| Compound | Space group | Method | Result |
|---|---|---|---|
| orthorhombic Na₂BeH₄ | Pnma, #62 | DFT (r2SCAN) | avg. Bader charge (Na) 0.86 e; avg. Bader charge (Be) 1.60 e; avg. Bader charge (H) -0.83 e |
| monoclinic Pd₃Cu₇ | C2/m, #12 | DFT (r2SCAN) | avg. Bader charge (Pd) -0.35 e; avg. Bader charge (Cu) 0.15 e |
| hexagonal Y₃Mg₃RhCuAl | P-6, #174 | DFT (r2SCAN) | avg. Bader charge (Y) 1.48 e; avg. Bader charge (Mg) 1.29 e; avg. Bader charge (Rh) -3.04 e; avg. Bader charge (Cu) -2.92 e; avg. Bader charge (Al) -2.35 e |
| hexagonal SrCu₆Sb₄ | P-6, #174 | DFT (r2SCAN) | avg. Bader charge (Sr) 1.37 e; avg. Bader charge (Cu) -0.04 e; avg. Bader charge (Sb) -0.28 e |
| cubic Zn₈Se₇S | F-43m, #216 | DFT (r2SCAN) | avg. Bader charge (Zn) 0.85 e; avg. Bader charge (Se) -0.83 e; avg. Bader charge (S) -0.96 e |
| Y6CoZn | I4/mmm | DFT (r2SCAN) | avg. Bader charge (Y) 0.64 e; avg. Bader charge (Co) -1.99 e; avg. Bader charge (Zn) -1.85 e |
| MoSb2S | C2/m | DFT (r2SCAN) | avg. Bader charge (Mo) 0.88 e; avg. Bader charge (Sb) -0.05 e; avg. Bader charge (S) -0.78 e |
| Nb2SiTe4 | P-1 | r²SCAN+rVV10 | avg. Bader charge (Nb) 1.09 e; avg. Bader charge (Si) -0.06 e; avg. Bader charge (Te) -0.53 e |